Computed values

## Ba2ZnO2Se (P4/mmm)
GGA-PBE results
total magnetic moment per atom: 0.00 μ_B/atom

## K2Mn3V2O8(CO3) (P6_3/m)
r2SCAN+U results
remark: the magnetic order is undecided
total magnetic moment per atom: 0.00 μ_B/atom

## Heusler Ru2MnSi
r²SCAN results
total magnetic moment per atom: 0.00 μ_B/atom

## Mg3Hg2 (P4/mbm)
GGA-PBE results
total magnetic moment per atom: 0.00 μ_B/atom

## Heusler Cu2ZrAl (Fm-3m)
GGA-PBE results
total magnetic moment per atom: 0.00 μ_B/atom

## AgHgAsTe3 (Cc)
r2SCAN+rVV10 results
total magnetic moment per atom: 0.00 μ_B/atom

## BiSeBr (Pmn2_1)
r2SCAN+D4 results
total magnetic moment per atom: 0.00 μ_B/atom

## SrPdAs (P2_13)
r2SCAN+rVV10 results
total magnetic moment per atom: 0.00 μ_B/atom

## AgCd4P3 (I-4m2)
r²SCAN results
total magnetic moment per atom: 0.00 μ_B/atom

## La2Cu2Br (P-6m2)
r2SCAN+rVV10 results
total magnetic moment per atom: 0.00 μ_B/atom

## CsSnI3 (P4/mbm)
r²SCAN results
total magnetic moment per atom: 0.00 μ_B/atom

## CaLu2HfO6 (P-1)
r2SCANh results
total magnetic moment per atom: 0.00 μ_B/atom

## LiIn2Pb (P4/mmm)
r²SCAN results
total magnetic moment per atom: 0.00 μ_B/atom

## Mg2ZnWO6 (R3)
HSE results
total magnetic moment per atom: 0.00 μ_B/atom

## AcRh2 (Fd-3m)
GGA-PBEsol results
total magnetic moment per atom: 0.00 μ_B/atom

## Ti3Ni3Si2B (P-62m)
GGA-PBE results
total magnetic moment per atom: 0.00 μ_B/atom

## SrAl2O(BO3)2 (R32)
r²SCAN results
total magnetic moment per atom: 0.00 μ_B/atom

## chalcopyrite CuAlS2
r²SCAN results
total magnetic moment per atom: 0.00 μ_B/atom

## AlP (P42/mnm)
HSE results
total magnetic moment per atom: 0.00 μ_B/atom

## LiAgO2 (Cmme)
r²SCAN results
total magnetic moment per atom: 0.00 μ_B/atom

## SrSiF6 (R-3m)
r²SCAN results
total magnetic moment per atom: 0.00 μ_B/atom

## ScCu2Si2 (I4/mmm)
r²SCAN results
total magnetic moment per atom: 0.00 μ_B/atom

## Pa2OsIr (Amm2)
r²SCAN results
total magnetic moment per atom: 0.00 μ_B/atom

## Co2GeO6 (C2/m)
r²SCAN results
total magnetic moment per atom: 0.00 μ_B/atom